DFT results

We ran LDA on Al$_{2}$Ga$_{2}$SbP$_{3}$ (Pm, no. 6) and found that its electron effective mass is 0.15 mₑ.